Crystal & Symmetry & Method & Remark & Result \\
\hline
FeNi$_{5}$Pd$_{12}$ & No. 65 & DFT (r2SCAN) & - & total magnetic moment 11.99 μB per formula unit \\
Ni7B3 & P63mc & r2SCAN+rVV10 & - & magnetic moment 0.00 μB per formula unit \\
FeCo2Te4 & C2/m & DFT (r2SCAN) & another spin order may be lower & total spin moment 2.33 μB per formula unit \\
Ti4Ir7Sn6 & Im-3m & DFT (r2SCAN) & - & magnetic moment per formula unit 1.00 μB \\
Sr$_{2}$CuZn$_{2}$P$_{3}$ & No. 194 & DFT (r2SCAN) & - & magnetic moment 0.00 μB/formula unit \\
Co$_{3}$In$_{2}$O$_{8}$ & No. 12 & HSE12 & - & magnetic moment 1.00 μB per formula unit \\
V$_{2}$Ni$_{3}$ & No. 63 & DFT (r2SCAN) & - & net moment 0.00 μB per formula unit \\
BiSb$_{3}$Te$_{6}$ & No. 6 & r2SCAN+rVV10 & - & net magnetic moment 0.00 μB/formula unit \\
Ti$_{2}$MnSb$_{3}$ & No. 194 & DFT (r2SCAN) & - & net moment 4.00 μB/formula unit \\
Li$_{2}$Ga$_{3}$ & No. 127 & DFT-PBEsol & - & magnetic moment 0.00 μB/formula unit \\
CoAl$_{4}$Ni$_{2}$Cu & No. 99 & DFT (r2SCAN) & another spin order may be lower & net magnetic moment per formula unit 0.65 μB \\
phosphorus(V) oxide & No. 15 & DFT-PBEsol & - & magnetic moment 0.00 μB per formula unit \\